Computed values

ScTi2N3 (P-3m1) by r²SCAN+DMFT at 600 K with no U on the anions => DMFT optical conductivity integrated up to 0.5 eV, normalized to the band-structure value 98 %, light transmittance τv (10 nm film, DMFT) 75 %, fraction of incident solar energy absorbed by the flat metal surface in DMFT 38 %, DMFT-calculated linear absorption coefficient for 633 nm light 39.9 per μm, DMFT reflectance at 633 nm 61 %, band gap in the paramagnetic state (DMFT optics) 0.0 eV